Computed values

At the r2SCAN level, V4CrIr (Cmmm) (remark: metallic, and in good metals electrons carry most of the heat) shows a bulk over shear modulus of 1.67, a longitudinal sound speed of 5.96 km/s, a transverse sound speed of 3.44 km/s, a mean sound speed of 3.82 km/s, a Debye temperature of 483 K and a minimum lattice thermal conductivity of 1.3 W/(m K).

According to HSE06 with spin–orbit coupling, In1 Sb1 Te2 (R3m) has a undoped Seebeck coefficient with scattering by density of states (300 K) of -12 μV/K and a undoped Seebeck coefficient with scattering by density of states (600 K) of -4 μV/K.

At the r2SCAN+rVV10 level, CaF2(111) with a Fe(110) overlayer (remark: this method failed a lab check: a work of adhesion's change between two substrates) shows a work of separation of 0.49 J/m², a work of adhesion (at most twice the metal's surface energy) of 0.49 J/m² and a contact angle of 146 degrees.

At the r2SCAN level, Mn2Co6C (Fm-3m) shows a plasma frequency of 3.60 eV, a rms Fermi velocity of 2.28 ×10⁵ m/s, a resistivity times mean free path of 11.3 ×10⁻¹⁶ Ω m² and a spin polarisation of current of 61 %.